Calculated properties

## Pb3SnS2Se2 (space group Cmmm)
optPBE-vdW results
K_0: 49 GPa

## Pd5Cu2Sb (space group I4/mmm)
r2SCAN results
K_0: 168 GPa

## Cs2In2O3 (cesium indium oxide) (space group P21/c)
r2SCAN results
K_0: 47 GPa

## intermetallic Co3Mo2Al (space group P4/mmm), in the unit cell of Ti3Mo2Al
PBEsol results
K_0: 40 GPa

## Y4PtSeS2 (space group P2/m)
r2SCAN results
K_0: 80 GPa

## Mo3NiB3 (molybdenum nickel boride) (space group Cmcm)
r2SCAN results
K_0: 319 GPa

## K2SnHfTeSe3 (space group Pm)
PBEsol results
K_0: 33 GPa

## NaCl-type lanthanum monoxide
r2SCAN+rVV10 results
K_0: 139 GPa